Computed values

## Dy2FeSbO7 (space group Imma)
r2SCAN+U results
volume of the conventional unit cell (44 atoms): 535.0 Å³
volume per atom: 12.16 Å³

## Ca4AgAu3P4 (space group #44)
r2SCAN results
volume of the conventional unit cell (24 atoms): 499.1 Å³

## Sc2HfAu2 (space group #164)
BLYP results
conventional cell volume: 114.8 Å³
number of formula units Z: 1

## β-PbF2
optPBE-vdW results
unit-cell volume (Z = 4): 215.6 Å³

## BaTe3 (space group #113)
PET-MAD-S 1.6 (machine-learned potential) results
unit cell volume: 285.6 Å³
number of formula units Z: 2
volume per atom: 35.70 Å³

## CsNaPdSi2 (space group #187)
SevenNet-0 (machine-learned potential) results
cell volume V: 189.4 Å³
number of formula units Z: 1
volume per atom: 37.88 Å³

## CaHfSb2 (space group #160)
HSE12 results
cell volume V (hexagonal axes): 340.9 Å³
number of formula units Z: 3

## Y2TaS5 (space group R-3m)
r2SCAN+rVV10 results
unit cell volume (hexagonal axes): 561.8 Å³
number of atoms in the cell: 24

## TaNb2Te5 (space group #62)
r2SCAN+rVV10 results
unit-cell volume (32 atoms): 830.1 Å³
volume per atom: 25.94 Å³

## Sr2CuO3 (space group #71)
PBE results
cell volume (12 atoms): 179.5 Å³

## Rb4MoS4 (space group #215)
r2SCAN results
volume of the conventional unit cell: 297.5 Å³
number of formula units Z: 1
volume per atom: 33.06 Å³

## VNbO4 (space group #4)
PBEsol results
cell volume V (Z = 2): 129.5 Å³
volume per atom: 10.79 Å³